r2SCAN predicts that orthorhombic CrMnRu4 (space group Amm2) has a formation energy relative to the convex hull of 90 meV/atom, a cohesive energy of 5.28 eV per atom, a total DOS at the Fermi energy of 0.86 per eV per atom, a γ_bare of 12.12 mJ/(mol K²) and a density of 10.59 g/cc.